Simulation summary

At the PBEsol level, YSc2Al2N5 (I4/mmm, No. 139) shows a unit-cell volume of 219.9 Å³ and a number of atoms in the cell of 20.
At the r2SCAN level, NaAlI4 (I-4, No. 82) shows a cell volume V of 568.7 Å³ and a number of atoms in the cell of 12.
According to PBE, NbW3 (Pm-3m, No. 221) has a unit cell volume (4 atoms) of 67.94 Å³ and a volume per atom of 16.98 Å³.
According to PBEsol, ZrTiSi4 (Amm2, No. 38) has a unit cell volume of 181.9 Å³ and a number of formula units Z of 2.
At the r2SCAN level, CrB3P5 (P3m1, No. 156) shows a volume of the conventional unit cell (Z = 1) of 113.1 Å³ and a volume per atom of 12.57 Å³.
According to PBE, CoAg (P-6m2, No. 187) has a unit cell volume (2 atoms) of 29.23 Å³.
According to r2SCAN, MgPt4Zn3 (I4/mmm) has a unit cell volume of 231.4 Å³ and a number of formula units Z of 2.
According to r2SCAN, Tl3(CO3)F (P63/m, No. 176) has a conventional cell volume (16 atoms) of 294.1 Å³ and a volume per atom of 18.38 Å³.
At the PET-MAD-S 1.6 (machine-learned potential) level, MgCu2-type ScNi2 shows a unit cell volume of 321.6 Å³ and a number of atoms in the cell of 24.
According to vdW-DF-cx, alpha-SnSe has a cell volume of 209.7 Å³ and a number of formula units Z of 4.
At the revPBE+D3 level, CaC2-type LuC2 (I4/mmm, No. 139) shows a unit cell volume (6 atoms) of 74.76 Å³.
According to PBEsol, NaSnP (P63mc, No. 186) has a cell volume V of 153.0 Å³ and a number of atoms in the cell of 6.
At the AM05 level, Ca2ZnSn (Fm-3m, No. 225) shows a volume of the conventional unit cell of 413.0 Å³, a number of atoms in the cell of 16 and a volume per atom of 25.81 Å³.
According to r2SCAN, ScPt2Zn (Fm-3m, No. 225) has a unit cell volume (16 atoms) of 255.3 Å³.
According to PBEsol, Ge3Si3C2 (P3m1) has a volume of the conventional unit cell of 121.3 Å³, a number of formula units Z of 1 and a volume per atom of 15.16 Å³.
According to r2SCAN, Sn2Si (P21/m) has a volume of the unit cell of 2190 Å³ and a number of formula units Z of 24.
According to r2SCAN, Ca2PtCu (P21/m, No. 11) has a unit cell volume (Z = 2) of 184.8 Å³ and a volume per atom of 23.10 Å³.
According to r2SCAN, Os4Be2Si3 (R-3m, No. 166) has a volume of the unit cell (hexagonal axes) of 345.6 Å³ and a number of atoms in the cell of 27.
According to PET-OMAD-S (machine-learned potential), BeCdSeTe (Pmm2) has a unit-cell volume (Z = 1) of 99.06 Å³.
At the r2SCAN level, CaY5Be4P8ON21 (Cm, No. 8) shows a cell volume of 869.6 Å³ and a number of atoms in the cell of 80.
According to r2SCAN, Cd6S4SeTe (P3m1, No. 156) has a cell volume V (12 atoms) of 329.4 Å³ and a volume per atom of 27.45 Å³.
According to r²SCAN+D3(BJ), yellow InI3 has a volume of the conventional unit cell of 704.4 Å³ and a number of atoms in the cell of 16.
According to PBE, ZrTi2N3 (I4/mmm, No. 139) has a unit cell volume (12 atoms) of 127.0 Å³.
According to PBEsol+D3, Rb2CaZnF6 (Fm-3m, No. 225) has a unit cell volume (40 atoms) of 615.7 Å³.
According to MS-PBEl, ScZnIn (F-43m) has a volume of the unit cell (12 atoms) of 258.2 Å³.
At the PBE level, NiIr (P4/mmm, No. 123) shows a unit-cell volume (2 atoms) of 25.51 Å³.
At the r2SCAN level, LaY3I2O12Cl2 (P21212) shows a volume of the conventional unit cell (40 atoms) of 591.6 Å³.
According to MACE-MPA-0 (machine-learned potential), Mg6AuZn (I4/mmm) has a unit cell volume (16 atoms) of 325.8 Å³ and a volume per atom of 20.37 Å³.
According to r2SCAN, Rb2NiAs2 (Cmcm, No. 63) has a unit cell volume (Z = 4) of 603.4 Å³.
According to PET-MAD-S 1.6+D3(BJ) (machine-learned potential), löllingite-type RuAs2 has a conventional cell volume of 99.86 Å³ and a number of atoms in the cell of 6.
According to PBE, Fe2Pt3Ni3 (Cmmm) has a volume of the unit cell of 210.3 Å³ and a number of atoms in the cell of 16.
According to r2SCAN, Y8Al (I4/mmm, No. 139) has a unit-cell volume (Z = 2) of 555.7 Å³.